Computed values

orthorhombic ZrGe2(010) on a monoclinic Cu2GeSe3(010) substrate; r²SCAN+rVV10; shortest distance across 2.47 Å; interface dipole -1.16 eV
InIrSm (P-62m); DFT (r2SCAN); states at the Fermi level 0.70 per eV per atom
C7H14O6 (C2); r²SCAN+rVV10; mean Bader basin volume (C) 6.4 Å³; mean Bader basin volume (H) 5.0 Å³; mean Bader basin volume (O) 14.4 Å³
Ni5Pt3 (Cmmm); DFT (r2SCAN); net magnetic moment 0.69 μB per atom
Cu2ScSe3 (40-1) (C2/m); DFT (r2SCAN); work function 5.45 eV
AgGa3Y (I4mm); DFT (r2SCAN); mean Bader basin volume (Y) 17.0 Å³; mean Bader basin volume (Ag) 22.9 Å³; mean Bader basin volume (Ga) 18.7 Å³
O12ScTi7 (Pca21); DFT (r2SCAN); bulk modulus 183 GPa
SrPbPCl (Pmm2); hybrid DFT (HSE06); theoretical smallest direct gap 1.798 eV; median energy of the optical transitions 4.417 eV
GaGe3HfSc (Amm2); DFT (r2SCAN); resistivity times mean free path along worst axis 19.9 ×10⁻¹⁶ Ω m²
Ag3SO4F (P-43m); HISS; elastic constant C44 11.35 GPa; Poisson's ratio (Hill average) 0.434; longitudinal speed of sound in a polycrystal 3.639 km/s; transverse speed of sound in a polycrystal 1.245 km/s; elastic Debye temperature 174.5 K
Ge3Si13 (P1), H(i) defect; r²SCAN with HSE06 band edges; transition level above valence band (+1/-1) 0.68 eV; transition level below conduction band (+1/-1) 0.42 eV
SeSn3Te2 (P-3m1); r²SCAN+rVV10; absorption of a small sphere in water (400 to 700 nm) 8.2 μm²/μm³; absorption of a small sphere in water (700 to 1350 nm) 1.7 μm²/μm³
F6WZn (R-3); r²SCAN+U; highest phonon frequency 649 cm-1; mean phonon frequency 259 cm-1; Debye temperature of the mean phonon frequency 497 K; widest phonon gap 18 cm-1; zero point energy 48.2 meV/atom; isochoric specific heat at 298 K 0.469 J/(g K)
Ag5La6Sb (Immm); DFT (r2SCAN); volume 28.3 Å³ per atom
TbScGe (I4/mmm); DFT (r2SCAN); elastic constant (C11) 131 GPa; elastic constant (C12) 48.0 GPa; elastic constant (C13) 38.4 GPa; elastic constant (C33) 179 GPa; elastic constant (C44) 48.2 GPa; elastic constant (C66) 67.7 GPa
Ti5C4N (R-3m); DFT (r2SCAN); plasma frequency 4.22 eV; rms Fermi velocity 5.74 ×10⁵ m/s; resistivity times mean free path 17.0 ×10⁻¹⁶ Ω m²; lowest plasma frequency 3.60 eV; highest plasma frequency 4.49 eV; resistivity times mean free path along best axis 15.4 ×10⁻¹⁶ Ω m²
BeSeTe3Zn3 (Pmm2); B1WC; theoretical band gap 2.22 eV
LaCu4Al (Cmmm), element: Al; DFT (r2SCAN); surface energy of the lowest termination of the easiest face 0.94 J/m²
Au2SbY5 (I4/mcm), neutral V(Sb) defect, 32-atom cell, from the pure elements; hybrid DFT (HSE06) (remark: doubtful: it includes the strain energy of another functional's geometry); formation energy 4.00 eV
AlGa3O6 (R-3), Mg(Ga) defect, site 6c at 0 0 0.18; r²SCAN with HSE06 band edges; emission width at 300 K (electron capture at charge 0) 0.76 eV
C11H17N5O5 (C2); r²SCAN+rVV10; theoretical band gap 3.27 eV
Cs4CuK2O8Si2 (P42/mnm); DFT (r2SCAN); formation energy -2.16 eV per atom
FrO6PuSb (C2/m); r²SCAN shifted to the HSE06 gap; theoretical onset above band gap 0.37 eV; onset of direct absorption at 10 per μm 3.16 eV; direct absorption at 589 nm 0.032 per μm; efficiency of an ideal solar cell 0.5 μm thick by direct absorption 10.6 %
BaMo2O8V (P-3m1); r²SCAN+U; mean spins with what they induce (V) 3 μB
tetragonal V8N(100)/cubic GaSb(100) stack, coincidence cell 2; r²SCAN+rVV10 with HSE06 band edges (remark: this method failed a lab check: a barrier's change between two metals on one substrate); electron barrier 0.340 eV; hole barrier 0.275 eV
AsLi2S4Sb (Imma); r²SCAN with spin–orbit coupling; valence spin splitting 0.00 meV; valence spin splitting coefficient α 0.00 eV Å; conduction spin splitting 0.00 meV; conduction spin splitting coefficient α 0.00 eV Å
NiTe2Ti (Pmna), Ni 2p core-level photoemission, reference: NiAl, in space group 221; DFT (r2SCAN); binding energy from the Fermi level 852.53 eV; binding energy shift -0.27 eV; initial state part of the shift -0.24 eV; screening part of the shift -0.03 eV
AlKTe2 (I4/mcm); r²SCAN+rVV10; hole mass (in the ab plane) 0.58 m_e; hole mass (along c) 1.0 m_e
BBaCuLaO5 (P4bm); DFT (r2SCAN); bulk modulus 117 GPa
TaZrW2C3 (R3m); PET-OMat-S (machine-learned potential); shear modulus (Hill average) 83.68 GPa; Young's modulus (Hill average) 226.4 GPa; elastic constant C11 407.5 GPa; elastic constant C12 159.8 GPa; elastic constant C13 196.3 GPa; elastic constant C33 389.3 GPa
perovskite LaNO2Zr; DFT (r2SCAN); rms displacement along one axis at 298 K (La) 0.082 Å; rms displacement along one axis at 298 K (Zr) 0.061 Å; rms displacement along one axis at 298 K (O) 0.089 Å; rms displacement along one axis at 298 K (N) 0.089 Å
GaLaPd4 (Cmmm); DFT (r2SCAN); nearest neighbours (Pd–Ga) 2.60 Å; nearest neighbours (La–Pd) 2.97 Å